Computed values

Calculations on thortveitite-type O7V2Zn2 with SevenNet-l3i5 (machine-learned potential) (remark: doubtful: it relaxed to a cell whose proportions differ from the given one's by over 8%) yield a unit-cell volume (Z = 2) of 278.9 Å³ and a volume per atom of 12.68 Å³.
With r²SCAN, we obtain for B2Hf2In (#65) a unit-cell volume (Z = 2) of 148.2 Å³ and a volume per atom of 14.82 Å³.